We ran DFT (r2SCAN) on the Sc-Ru-Rh-Sn compound Sc4RuRh2Sn (R-3m) and found that its unit-cell volume (hexagonal axes, Z = 3) is 430.3 Å³.
We ran DFT (r2SCAN) on the La-Fe-Co compound La2FeCo2 (Immm) and found that its unit-cell volume (10 atoms) is 201.8 Å³.
When Br4Cs2I2MgZn (I4/mmm) is calculated with DFT (PBEsol), the cell volume is 651.2 Å³ and the number of formula units Z is 2.
When BaV2F6 (barium vanadium fluoride) (P-31m) is calculated with DFT (r2SCAN) (remark: not the ground state), the cell volume V (9 atoms) is 145.9 Å³ and the volume per atom is 16.22 Å³.
We ran vdW-DF2 on CGeW2 (P6_3/mmc) and found that its conventional cell volume is 116.1 Å³ and its number of atoms in the cell is 8.
We ran r2SCAN+rVV10 on ClO3Re (Pmn2_1) and found that its unit cell volume (10 atoms) is 187.1 Å³.
When Rb2Au3 (Immm) is calculated with DFT (r2SCAN), the conventional cell volume is 291.6 Å³ and the number of atoms in the cell is 10.
We ran DFT (r2SCAN) on Ta10ZrV (C2/m) and found that its unit-cell volume (Z = 2) is 432.3 Å³.